## F-43m GaAs(100) on P21/c NdS2(100)
r2SCAN+rVV10 with HSE06 band edges results
remark: 4f levels left out
barrier height for holes going from GaAs to NdS2: 1.18 eV
barrier height for electrons going from NdS2 to GaAs: 1.46 eV